{"compound": "Cs5I4Br", "space_group": "#166", "method": "r2SCAN+rVV10", "total magnetic moment per atom [μB per atom]": 0.0}